Simulation summary

At the PBE0 with 45% exact exchange level, Rb2LiAlF6 (Fm-3m) (share: 45) shows a PBE0 gap (45% EXX) of 13.19 eV.